Simulation summary

At the r2SCAN level, Li3(NH)(NH2) (Pm) shows a theoretical energy band gap of 2.42 eV. At the r2SCAN level, Au1 Nb6 Ta5 (#71) shows a minimum tantalum–niobium bond distance d_min of 2.78 Å and a minimum niobium–gold bond distance d_min of 2.87 Å. At the r2SCAN + spin-orbit coupling level, α-RuP4 (P21/c) shows a r²SCAN bandgap including SOC of 0.96 eV. In experiments on it, the band gap is 0.38 eV (r, CdP4 type, powder, 300 to 500 K, thermal gap, twice the resistivity activation energy, resistivity vs temperature). At the r2SCAN level, Sc2IrPd3Ge4 (P-4m2) shows a number of 4s electrons per germanium atom in filled states of 1.4, a centre of gravity of the occupied Ge 4s states with respect to the Fermi energy of -9.18 eV, a number of 4p electrons per germanium atom in filled states of 2.9 and a centre of gravity of the occupied Ge 4p states with respect to the Fermi energy of -3.84 eV. At the HSE06 + spin-orbit coupling level, hole transport in F6 O1 Sr4 (#137) (remark: The holes are so heavy that they may hop rather than move in bands, which the calculation assumes) shows a Seebeck coefficient (1e+18 cm⁻³ doping, 600 K) of 882 μV K⁻¹, a Seebeck coefficient (1e+19 cm⁻³ doping, 600 K) of 684 μV K⁻¹, a Seebeck coefficient (1e+20 cm⁻³ doping, 600 K) of 485 μV K⁻¹ and a Seebeck coefficient (1e+21 cm⁻³ doping, 600 K) of 284 μV K⁻¹. At the rVV10 level, AlCl3 (C2/m) shows a theoretical energy band gap of 4.80 eV. According to HSE06, B-site Be in B2 Ba2 Mg1 O6 (#166) (remark: further charges may be stable) has a (0/-) defect level above the top of the valence band of 0.76 eV and a (0/-) defect level below the bottom of the conduction band of 5.84 eV. According to r2SCAN, Br12 Ni1 Sc7 (#148) has a cell volume per atom of 26.7 Å^3/atom. According to r2SCAN+rVV10 and r2SCAN, Ba(OH)2·H2O (#26) has an elastic tensor component C11 of 111 GPa, an elastic tensor component C12 of 36.6 GPa, an elastic tensor component C13 of 40.3 GPa, an elastic tensor component C22 of 57.3 GPa, an elastic tensor component C23 of 29.9 GPa and an elastic tensor component C33 of 44.8 GPa. At the r2SCAN level, Co1 Ge1 Ni1 Sb1 Zr2 (#24) shows a cell volume per atom of 17.7 Å^3/atom. According to PBEsol, Co2 Fe5 Pd1 (#119) (+0.5% (001) biaxial strain) has a cell volume per atom of 11.7 Å^3/atom. At the r2SCAN+rVV10 level, As1 Ca1 Mg1 Sb1 Sr1 (#36) shows a main component Vzz of the EFG tensor at Sr of 4.00 ×10²¹ V/m², an asymmetry parameter of the electric field gradient at Sr of 0.74, a magnitude of e²qQ/h at the Sr site of 29.5 MHz, a Sr NQR frequency ν_NQR (highest line) of 4.69 MHz, a main component Vzz of the EFG tensor at Ca of 1.63 ×10²¹ V/m² and an asymmetry parameter of the electric field gradient at Ca of 0.39.